First-principles data

| Crystal | Functional | Surface formation energy per unit area [J/m2] | Work function Φ [eV] | observed |
|---|---|---|---|---|
| rock salt HfN | r²SCAN, for its lowest face | 1.67 | 2.11 | work function 3.7 eV |